Simulation summary

With VASP (RPBE), we obtain for the Ni3Ag/Ni(111) system at a strain of +2% and a temperature of 50 °C a lowest exchange energy with the second layer of 1.04 eV, a CO adsorption energy of -1.46 eV, a C-O stretch of atop CO of 2020 cm⁻¹ and a CO coverage of 0.50 ML.